Simulation summary

We ran r2SCAN with HSE06's shift on amorphous In16Ge6Te61Se17 (remark: a learned potential made the glass) and found that its n(1550 nm) is 4.132.
When glassy Sb31Ge8Te31Se30 is calculated with r2SCAN with HSE06's shift (remark: a learned potential made the glass), the n(1550 nm) is 3.928.